DFT results

rhombohedral zirconium niobium boride Zr₂NbB₆ in R-3m / r2SCAN / DOS within ~0.4 eV of EF: 0.187 states/eV per atom